## CaVZnF6 (calcium vanadium zinc fluoride) in P312
PBEsol+SOC results
remark: another spin order may be lower
magnetic moment: 3.00 μB per formula unit

## KMn4Fe3O12 (potassium manganese iron oxide) in Im-3
DFT-r2SCAN results
remark: another spin order may be lower
magnetic moment: 1.0 μB per formula unit

## PtAlO2 in R-3m
DFT-r2SCAN results
magnetic moment: 0.00 μB per formula unit

## Fe5IrSi2 in P-4m2
DFT-PBEsol results
magnetic moment: 9.35 μB per formula unit

## Ti2RhCu2Ge2Si2 in P4/nmm
DFT-r2SCAN results
magnetic moment: 0.00 μB per formula unit

## Ba3Ta4NbO15 (barium tantalum niobium oxide) in P4/mbm
DFT-r2SCAN results
magnetic moment: 0.00 μB per formula unit

## KTlSb2Te4 in R-3m
r2SCAN+rVV10 results
magnetic moment: 0.00 μB per formula unit

## LiLa2FeO6 (lithium lanthanum iron oxide) in R-3
r2SCAN+rVV10 results
remark: not the ground state
magnetic moment: 3.0 μB per formula unit